First-principles data

Within r2SCAN+rVV10 shifted to the HSE06 gap, CsYCuBr6 [P1] is found to have a long-wavelength index of refraction of 1.93, a high-frequency dielectric constant of 3.72, an optical constant n at 589 nm of 2.33, a zero-frequency electronic birefringence Δn(0) of 0.160, an optical birefringence at 589 nm of 0.419 and a direct optical absorption onset E_onset at 1 μm⁻¹ of 2.09 eV.
Ce2AsTe3 [P-4m2] was studied in r2SCAN+rVV10, where its net magnetic moment μ equals 0.0 μ_B/atom.